Computed values

| Compound | Space group | Case | Theory | Remark | Result |
|---|---|---|---|---|---|
| BaCa3Na3 | #187 | (10-11) surface | r²SCAN | - | surface formation energy 0.38 J m⁻² |
| Ag2Al2S3Se | #5 | (110) surface, top layer S, then Al, from the bulk band edges | r²SCAN | - | surface ionization energy 6.34 eV |
| Ca2LiPSe | #123 | -3% biaxial strain parallel to (001) | HSE | - | calculated direct band gap 2.082 eV |
| Ag2Lu | #191 | - | mBEEF | - | calculated energy gap 0.00 eV |
| Ba2OSe | #129 | hole carriers | r²SCAN+SOC | - | peak τ-scaled power factor σS²/τ at 300 K 17 ×10¹⁰ W/(m K² s); peak τ-scaled power factor σS²/τ at 600 K 41 ×10¹⁰ W/(m K² s); peak τ-scaled power factor σS²/τ at 900 K 57 ×10¹⁰ W/(m K² s) |
| Ca2S | #166 | - | r²SCAN+rVV10 | - | lightness in the CIE L*a*b* color space 62; a* 16; CIELAB yellow-blue coordinate b* 57; colour coordinate C* (CIELAB) 59 |
| AlInPd2 | #225 | (110) surface | r²SCAN | - | work function Φ 4.66 eV |
| Br2NpTe2 | #12 | - | r²SCAN+rVV10 | - | hull distance 113 meV/atom; cohesive energy of the solid 3.76 eV/atom; density 6.26 g cm⁻³; heat of formation with spin-orbit effects included -1.158 eV/atom |
| MoRuTaV | #99 | +0.5% biaxial strain parallel to (100) | HSE | - | average volume per atom 15.0 Å3/atom |
| amorphous Al3O3N | - | C on O's site, mean over sites | r²SCAN | the same calculation in HSE06 failed its lab check in oxides; a learned potential made the glass | ε(2+/+) − Ev 1.16 eV; ε(+/0) − Ev 1.44 eV; ε(0/-) − Ev 1.80 eV; ε(-/2-) − Ev 2.36 eV; ε(2+/0) − Ev 1.30 eV; ε(+/-) − Ev 1.62 eV |
| CCaPdRh2 | #123 | - | r²SCAN | - | N(EF) 0.18 per eV per atom |
| F6KRe | #166 | - | r²SCAN | - | Re–F nearest-neighbor distance 1.89 Å; K–F nearest-neighbor distance 2.84 Å |